Calculated properties

| Compound | Space group | Case | Theory | Remark | Result |
|---|---|---|---|---|---|
| MgPb$_2$S$_3$ | Immm | neutral sulfur-on-lead antisite defect (S$_{Pb}$), 30-atom simulation cell | DSH | - | computed largest spacing between adjacent energy levels near the Fermi level 1.141 eV; computed HOMO-LUMO gap 0.000 eV |
| Cu2PSe4 | I-42m | (101) surface, 9.7 Å film | DFT-LDA | - | electronic DOS in a window of about ±0.2 eV centered on the Fermi energy 0.796 states/eV per atom |
| K$_3$RaBr$_4$ | P6$_3$/mmc | - | r²SCAN+rVV10 | - | number of electrons per f.u. not assigned to any atom 0.07 |
| TlCuPuSe$_2$S | P2$_1$/m | - | r²SCAN+rVV10 | - | DOS(E$_F$) 0.34 per eV per atom |
| zirconium monosilicide (111)/Cu$_3$Al (001) | - | - | r²SCAN+rVV10 | - | W$_{sep}$ 2.78 J m-2; minimum atom–atom distance between film and substrate 2.20 angstrom; contact potential across the interface -0.604 eV |
| Sr4Se3 | R-3m | - | r²SCAN+rVV10 | - | B$_0$ 35 GPa |
| SrSbAsO6 | P312 | - | DFT (r2SCAN) | - | cell volume per atom 13.5 Å3/atom |
| LaIrSiO | P4/nmm | - | OFR2 | - | computed band gap E$_g$ 0.00 eV |
| BiMn$_2$OsO$_8$ | Cmmm | - | r²SCAN+U | - | magnetic moment per atom 0.00 μ_B/atom |
| Hf$_4$Ir$_3$Rh$_3$ | Cmmm | (1,1) superlattice | TM | - | electronic DOS in a window of about ±0.4 eV centered on the Fermi energy 0.697 states/eV per atom |
| V$_2$RuN(10$\bar{1}$1) surface | P6$_3$/mmc | - | DFT (r2SCAN) | - | surface energy σ 2.50 J m-2 |
| Zn3BeS4 | R3m | holes | HSE06 + SOC | - | Seebeck coefficient α for a doping density of 1e+18/cm³ at 300 K 528 uV/K; Seebeck coefficient α for a doping density of 1e+19/cm³ at 300 K 334 uV/K; Seebeck coefficient α for a doping density of 1e+20/cm³ at 300 K 158 uV/K; Seebeck coefficient α for a doping density of 1e+21/cm³ at 300 K 51 uV/K |
| amorphous Hf48Si25Zr17Al10 oxide | - | - | r²SCAN+rVV10 | a learned potential made the glass | mass density 6.25 g/cm3 |
| C$_8$H$_5$BrN$_4$ | P2$_1$/c | - | r²SCAN+rVV10 | - | principal component of the electric field gradient at the bromine site 77.3 ×10²¹ V/m²; asymmetry parameter η of the Br EFG tensor 0.12; unsigned quadrupole coupling constant (QCC) of Br 577 MHz; highest-frequency Br NQR line 289 MHz |
| Y8Zn2In | C2/m | - | DFT (r2SCAN) | - | Y 4d PDOS at E$_F$ (states/eV/Y atom) 0.90; Zn 3d PDOS at E$_F$ (states/eV/Zn atom) 0.011; In 5s PDOS at E$_F$ (states/eV/In atom) 0.021; In 5p PDOS at E$_F$ (states/eV/In atom) 0.41 |
| MgTiPd$_2$Bi$_2$ | I$\bar{4}$2d | - | DFT (r2SCAN) | - | Pugh's ductility index (B/G) 2.73; speed of longitudinal sound waves 3.98 km/s; v$_t$ 1.97 km/s; average sound velocity 2.21 km/s; Debye temp. 237 K; κ$_{ph}$,min 0.57 W/(m·K) |
| La8Sn3Bi3 | C2 | - | r²SCAN+rVV10 | - | ΔE$_f$ -1.04 eV atom⁻¹ |
| hexagonal dysprosia | - | Fe substitutional on Dy, growth conditions most conducive to defect formation | r²SCAN with HSE06 band edges | - | defect formation energy at the valence band maximum (q = -3) 14.27 eV |
| Ac$_2$BiIrO$_8$ | P$\bar{1}$ | T/K = 600 | DFT (r2SCAN) | - | phonon frequency below which 50% of the heat is carried for a grain size of 100 nm 55 cm-1; phonon frequency below which 90% of the heat is carried for a grain size of 100 nm 205 cm-1 |
| WPt3 | I4/mmm | - | DFT (r2SCAN) | - | ρ 21.02 g/cm3; cohesive energy 6.50 eV atom⁻¹; N(E$_F$) 0.671 per eV per atom |
| KLiUBr$_6$ | P$\bar{3}$1c | - | r²SCAN+U | - | cell volume per atom 35.5 Å3/atom |
| Mn$_2$Ge | P6$_3$/mmc | - | DFT (r2SCAN) | metallic, and in good metals electrons carry most of the heat | Pugh's ductility index (B/G) 1.96; speed of longitudinal sound waves 4.57 km/s; v$_t$ 2.52 km/s; average sound velocity 2.81 km/s; Debye temp. 343 K; κ$_{ph}$,min 0.90 W/(m·K) |
| BaMgRh | P4/nmm | - | DFT (r2SCAN) | - | reflectivity at 450 nm 52 %; reflectivity at 550 nm 51 %; reflectivity at 633 nm 57 %; reflectivity at 650 nm 57 % |
| Nd3Rh4Sn13 | Pm-3n | - | DFT (r2SCAN) | 4f levels left out | computed band gap E$_g$ 0.00 eV |
| ScZr4Ru | C2/m | - | DFT (r2SCAN) | - | cell volume per atom 21.2 Å3/atom |
| ordered ZrSe$_{0.5}$S$_{1.5}$ | Pmn2$_1$ | n-type carriers | r²SCAN + SOC | The undoped crystal's own electrons and holes change the coefficient by 10 μV/K or more up to 10¹⁸ per cm³ at 900 K, and the second set's often at heavier doping and lower temperature too. Those values hang on the gap, and on giving electrons and holes the same relaxation time. r2SCAN usually makes a gap too narrow. HSE06 gives these bands a gap of 1.45 eV | Seebeck coefficient α for a doping density of 1e+18/cm³ at 300 K -619 uV/K; Seebeck coefficient α for a doping density of 1e+19/cm³ at 300 K -422 uV/K; Seebeck coefficient α for a doping density of 1e+20/cm³ at 300 K -235 uV/K; Seebeck coefficient α for a doping density of 1e+21/cm³ at 300 K -97 uV/K |
| Hf$_2$AuGa$_3$ | Cm | - | DFT (r2SCAN) | - | Hf 5d PDOS at E$_F$ (states/eV/Hf atom) 0.78; Au 5d PDOS at E$_F$ (states/eV/Au atom) 0.12; Ga 4s PDOS at E$_F$ (states/eV/Ga atom) 0.027; Ga 4p PDOS at E$_F$ (states/eV/Ga atom) 0.16 |
| amorphous indium-gallium-zinc-oxygen (14.3 at.% In, 14.3 at.% Ga, 14.3 at.% Zn and 57.1 at.% O) | - | point defect Se_{Ga}, arithmetic mean over sites | hybrid DFT (HSE06) | this method missed its lab check; a learned potential made the glass | vertical charge transition level above the VBM, charge +2 to +1 2.10 eV; vertical trap depth below the conduction band edge for q = +2 → +1 0.63 eV; vertical charge transition level above the VBM, charge 0 to +1 0.93 eV; vertical trap depth below the conduction band edge for q = 0 → +1 1.76 eV |
| RuIr2Cu | P4/mmm | - | DFT (r2SCAN) | - | Ru 4d PDOS per atom integrated over occupied states 7.1; Ru 4d-band center vs. E$_F$ (occupied states) -3.53 eV; Ir 5d PDOS per atom integrated over occupied states 7.9; Ir 5d-band center vs. E$_F$ (occupied states) -3.41 eV; Cu 3d PDOS per atom integrated over occupied states 9.7; Cu 3d-band center vs. E$_F$ (occupied states) -2.92 eV |
| stibnite antimony trisulfide | - | sulfur self-interstitial (S$_{i}$) | r²SCAN+rVV10 with HSE06 band edges | further charges may be stable | E$_{ZPL}$ (electron capture, initial charge +4) 1.19 eV; Franck–Condon shift for electron capture at charge +4 0.30 eV; average vibrational quantum for electron capture by a centre of charge +4 30 meV; HR factor S, lower limit (e⁻ capture, charge state +4) 10.0; classical nonradiative multiphonon (NMP) barrier for electron capture in charge state +4 0.66 eV; emission peak energy for radiative electron capture in charge state +4 0.89 eV |
| Mg$_2$NF (101) covered by platinum (110), lattice match 3 | - | - | r²SCAN+rVV10 with HSE06 band edges | this method failed a lab check: a barrier's change between two metals on one substrate | Schottky barrier height for electrons 2.33 eV; Schottky barrier height for holes 1.35 eV |
| CrRh$_2$Te$_4$ | C2/m | - | WC | - | electronic DOS in a window of about ±0.2 eV centered on the Fermi energy 0.661 states/eV per atom; spin polarization near E$_F$ 0.37 %; maximum local spin moment 2.652 Bohr magnetons |